compound, space group, system, theory, electronic heat capacity coefficient γ [mJ/(mol K²)]
Pt₂NiGa, P4/mmm, +2.25% shear deformation between [001] and [100], PBEsol+DMFT, 17.436
Rb2PdPtO4, Amm2, "(010) surface, 4.9 Å film", PBEsol+DMFT, 27.592